DFT results

CaPd5 [P6/mmm] was studied in r2SCAN, where its net magnetic moment equals 0.00 μB/formula unit.